Task: estimate the r²SCAN result for hexagonal RbI (rubidium iodide) (No. 194).
Answer: conventional cell volume (Z = 2) 202.9 Å³ and volume per atom 50.73 Å³

Q: What does r2SCAN+rVV10 give for orthorhombic Sn2AgBaS4 (No. 63)?
A: The conventional cell volume (32 atoms) is 780.8 Å³ and the volume per atom is 24.40 Å³.

Q: What does r²SCAN give for monoclinic TiHfC2 (No. 12)?
A: The conventional cell volume is 181.9 Å³ and the number of formula units Z is 4.

Q: What does r²SCAN give for tetragonal Zn2TiSc (No. 123)?
A: The conventional cell volume (Z = 1) is 67.72 Å³.

Q: What does r²SCAN give for triclinic VTi2Ca3N6 (No. 2)?
A: The conventional cell volume is 313.9 Å³ and the number of formula units Z is 2.

Task: estimate the GFN1-xTB (tight binding) result for monoclinic ordered WS1.25Se0.75 (No. 6).
Answer: conventional cell volume (12 atoms) 211.8 Å³ and volume per atom 17.65 Å³

Task: estimate the PET-OMat-S (machine-learned potential) result for La2FeAlO6 (P4/mmm).
Answer: conventional cell volume (Z = 1) 113.3 Å³ and volume per atom 11.33 Å³

Task: estimate the GGA-PBEsol result for orthorhombic Ga3NSb2 (No. 25).
Answer: conventional cell volume (Z = 2) 258.6 Å³

Q: What does r2SCAN+rVV10 give for Zr3Co4Ge4 (Immm)?
A: The conventional cell volume is 322.3 Å³ and the number of formula units Z is 2.

Task: estimate the r²SCAN result for MgHf4N5 (Immm).
Answer: conventional cell volume (Z = 2) 227.3 Å³

Task: estimate the SevenNet-0 (machine-learned potential) result for hexagonal BiAgEu (No. 186).
Answer: conventional cell volume 171.7 Å³ and number of formula units Z 2

Task: estimate the r²SCAN result for monoclinic Sc3Te2S2 (No. 12).
Answer: conventional cell volume (Z = 2) 333.6 Å³

Task: estimate the r²SCAN result for rhombohedral Ga2ZnCuY4 (No. 166).
Answer: conventional cell volume (hexagonal axes, 24 atoms) 535.5 Å³

Task: estimate the AM05 result for rhombohedral BiVLi2O6 (No. 146).
Answer: conventional cell volume (hexagonal axes, 30 atoms) 336.1 Å³

Q: What does r²SCAN give for CdIn2S4 (I-4)?
A: The conventional cell volume (Z = 2) is 366.4 Å³.

Task: estimate the SevenNet-l3i5 (machine-learned potential) result for K4CuAgP2 (C2/m).
Answer: conventional cell volume 446.1 Å³ and number of atoms in the cell 16

Q: What does r²SCAN give for BaSr3Cl4Br4 (I4mm)?
A: The conventional cell volume (24 atoms) is 774.4 Å³.

Task: estimate the BEEF-vdW result for TiReSSe3 (P3m1).
Answer: conventional cell volume 132.2 Å³ and number of atoms in the cell 6

Q: What does PET-MAD-S 1.6 (machine-learned potential) give for PbWO4 (Cmcm)?
A: The conventional cell volume is 334.7 Å³ and the number of formula units Z is 4.

Task: estimate the r²SCAN result for SrPbSiO5 (C2/c).
Answer: conventional cell volume (Z = 4) 439.4 Å³

Task: estimate the r²SCAN result for monoclinic ordered Cs2PdTe1.5Se0.5 (No. 6).
Answer: conventional cell volume (10 atoms) 370.7 Å³ and volume per atom 37.07 Å³

Task: estimate the vdW-DF result for tetragonal ScCuS2 (No. 122).
Answer: conventional cell volume (Z = 4) 360.4 Å³

Task: estimate the r2SCAN+SOC result for hexagonal GaZn2Ru (No. 194).
Answer: conventional cell volume 121.3 Å³ and number of atoms in the cell 8

Task: estimate the BLYP result for orthorhombic perovskite yttrium scandate.
Answer: conventional cell volume 257.6 Å³ and number of atoms in the cell 20

Q: What does r2SCAN+rVV10 give for bixbyite indium(III) oxide?
A: The conventional cell volume (Z = 16) is 1039 Å³.

Q: What does vdW-DF3-opt2 give for rhodochrosite (MnCO3) (R-3c)?
A: The conventional cell volume (hexagonal axes) is 303.9 Å³ and the number of formula units Z is 6.

Q: What does r²SCAN give for rhombohedral Nb2Mg3O8 (No. 166)?
A: The conventional cell volume (hexagonal axes, 39 atoms) is 466.1 Å³.

Q: What does PET-OMat-S (machine-learned potential) give for cubic Sn4Cu4La3 (No. 217)?
A: The conventional cell volume (22 atoms) is 519.1 Å³.

Task: estimate the r²SCAN result for monoclinic YLaNa2Te4 (No. 10).
Answer: conventional cell volume 266.9 Å³ and number of formula units Z 1

Q: What does MACE-MPA-0 (machine-learned potential) give for rhombohedral Bi3Sb5 (No. 160)?
A: The conventional cell volume (hexagonal axes, 24 atoms) is 821.6 Å³ and the volume per atom is 34.24 Å³.

Task: estimate the PET-MAD-S 1.6 (machine-learned potential) result for cubic WBaF6 (No. 225).
Answer: conventional cell volume 767.3 Å³ and number of formula units Z 4

Q: What does PET-OMat-S (machine-learned potential) give for hexagonal InNb4GeN2 (No. 187)?
A: The conventional cell volume is 121.3 Å³ and the number of formula units Z is 1.